tetragonal Sn(110)/orthorhombic BaBr2(001) by r2SCAN+rVV10 (remark: this method failed a lab check: work of separation) => work of separation 0.35 J/m²
trigonal CaMg2Sb2(10-11)/rhombohedral Al2O3(0001), coincidence cell 2 by r2SCAN+rVV10 => work of separation 1.53 J/m², shortest distance across 2.07 Å, interface dipole 0.260 eV